Calculated properties

Within r²SCAN shifted to the HSE06 gap, LaPtF7 [P2_1/c, monoclinic] is found to have a threshold energy for direct absorption of 1 per micrometer of 4.94 eV, a calculated energy difference ΔE (absorption onset minus band gap) of 0.14 eV, a threshold energy for direct absorption of 10 per micrometer of 7.03 eV, an absorption coefficient at 589 nm from direct transitions of 0.00 per μm and an ideal solar cell efficiency for a 0.5 μm thick absorber with direct absorption only of 0.0 %.